Calculated properties

## LaZnAl (space group P6₃mc)
PET-OMat-S (machine-learned potential) results
volume of the conventional unit cell: 144.0 Å³
number of formula units Z: 2
volume per atom: 24.00 Å³

## CrIr₃ (space group Pm3̄m)
SevenNet-0 (machine-learned potential) results
volume of the conventional unit cell (Z = 1): 56.01 Å³
volume per atom: 14.00 Å³

## Lu3AlO6 (space group R-3)
DFT (r2SCAN) results
volume of the conventional unit cell (hexagonal axes): 741.6 Å³
number of atoms in the cell: 60

## Pb₂HfTiO₆ (space group P2₁/c)
SevenNet-0+D3(BJ) (machine-learned potential) results
volume of the conventional unit cell: 261.2 Å³
number of formula units Z: 2

## NaAg₃Al (space group P6/mmm)
PET-MAD-S 1.6 (machine-learned potential) results
volume of the conventional unit cell: 192.8 Å³
number of formula units Z: 2

## Mo₂O (space group I4₁/amd)
DFT (r2SCAN) results
volume of the conventional unit cell: 146.9 Å³
number of atoms in the cell: 12
volume per atom: 12.24 Å³

## HfZrN₂ (space group Pmmn)
DFT (PBEsol) results
volume of the conventional unit cell: 92.70 Å³
number of atoms in the cell: 8

## Pd2Li13 (space group P-1)
DFT (r2SCAN) results
volume of the conventional unit cell (Z = 1): 261.4 Å³

## rock-salt lanthanum arsenide
DFT (PBEsol) results
volume of the conventional unit cell (Z = 4): 228.2 Å³

## YRhP (space group P6₃/mmc)
DFT (r2SCAN) results
volume of the conventional unit cell (6 atoms): 111.4 Å³

## MnIr₂Se₄ (space group C2/m)
DFT (r2SCAN) results
volume of the conventional unit cell (14 atoms): 279.9 Å³
volume per atom: 19.99 Å³

## BaBiO₂I (space group I4mm)
r2SCAN+D4 results
volume of the conventional unit cell: 243.7 Å³
number of atoms in the cell: 10